First-principles data

MACE-MPA-0 (machine-learned potential) predicts that Hf6FeSb2 [#189] has a cell volume of 184.5 Å³, a number of formula units Z of 1 and a volume per atom of 20.51 Å³.